DFT results

hexagonal ZrCo6Ge3Si3 [P-6m2, #187] was studied in r2SCAN, where its cell volume V equals 160.1 Å³ and its number of atoms in the cell equals 13.